Computed values

1. Rh0.75Fe0.25Ga3 (P42/mnm, #136), statistically disordered mixed crystal: DFT (r2SCAN) energy of formation -0.36 eV/atom
2. Li2UTe3 (C2/m, #12): r2SCAN+rVV10 mean Bader charge (Li) 0.90 e, mean Bader charge (U) 1.75 e, mean Bader charge (Te) -1.19 e